DFT results

rhombohedral cadmium antimonide Cd7Sb2 in R-3m by r2SCAN+rVV10 → width of the hyperbolic energy window 0.00 eV, C* (CIE L*C*h) 1, L* 92, a* value 0.00, color coordinate b* 1, minimum plasma energy over polarizations 5.88 eV
trigonal LiMgGa intermetallic in P-3m1 by DFT-r2SCAN → width of the hyperbolic energy window 0.00 eV, C* (CIE L*C*h) 4, L* 87, a* value -1, color coordinate b* -4, minimum plasma energy over polarizations 3.86 eV
cubic Li2MgPt intermetallic in F-43m by DFT-r2SCAN → width of the hyperbolic energy window 0.00 eV, C* (CIE L*C*h) 13, L* 88, a* value -4, color coordinate b* 13, minimum plasma energy over polarizations 6.08 eV
hexagonal magnesium hafnium aluminum boride Mg4HfAl3B4 in P-6m2 by DFT-r2SCAN → width of the hyperbolic energy window 0.00 eV, C* (CIE L*C*h) 5, L* 93, a* value -2, color coordinate b* 4, minimum plasma energy over polarizations 3.76 eV
AlB2-type TiB2 in P6/mmm by r2SCAN+rVV10 → width of the hyperbolic energy window 0.00 eV, C* (CIE L*C*h) 5, L* 79, a* value 0.00, color coordinate b* 5, minimum plasma energy over polarizations 3.55 eV
In2MoS2 in R3m by r2SCAN+rVV10 → width of the hyperbolic energy window 0.00 eV, C* (CIE L*C*h) 17, L* 81, a* value 6, color coordinate b* 15, minimum plasma energy over polarizations 2.76 eV
cubic Ti2Pd3AgIn2 intermetallic in Pn-3m by DFT-r2SCAN → width of the hyperbolic energy window 0.00 eV, C* (CIE L*C*h) 7, L* 75, a* value -7, color coordinate b* 3, minimum plasma energy over polarizations 3.58 eV
Li5Hg2Bi5 in P4/mmm by r2SCAN+rVV10 → width of the hyperbolic energy window 0.00 eV, C* (CIE L*C*h) 2, L* 85, a* value 1, color coordinate b* 2, minimum plasma energy over polarizations 2.85 eV
tetragonal vanadium sulfide V5S4 in I4/m by DFT-r2SCAN → width of the hyperbolic energy window 0.00 eV, C* (CIE L*C*h) 3, L* 79, a* value -3, color coordinate b* -1, minimum plasma energy over polarizations 2.40 eV
tetragonal Li2Hg3 intermetallic in P4/mbm by DFT-r2SCAN → width of the hyperbolic energy window 0.00 eV, C* (CIE L*C*h) 8, L* 87, a* value 5, color coordinate b* 7, minimum plasma energy over polarizations 5.76 eV
KRh2P2 in I4/mmm by DFT-r2SCAN → width of the hyperbolic energy window 0.29 eV, C* (CIE L*C*h) 11, L* 66, a* value 1, color coordinate b* -11, minimum plasma energy over polarizations 1.01 eV
tetragonal ThSiS in I4/mmm by r2SCAN+rVV10 → width of the hyperbolic energy window 0.81 eV, C* (CIE L*C*h) 1, L* 68, a* value -1, color coordinate b* 0.00, minimum plasma energy over polarizations 1.05 eV